Calculated properties

trigonal CrK4Se2Cl3 (space group P3m1)
functional: r2SCAN+rVV10
remark: the magnetic order is undecided
total spin moment: 3.0 μB per formula unit

Cu7B6Se6 (space group P-1)
functional: r2SCAN
net magnetic moment: 0.00 μB per formula unit

orthorhombic NbBr4 (space group Cmce)
functional: r2SCAN+rVV10
net magnetic moment: 0.00 μB per formula unit

tetragonal MoTa8 (space group I4/mmm)
functional: r2SCAN
total magnetic moment: 0.00 μB/formula unit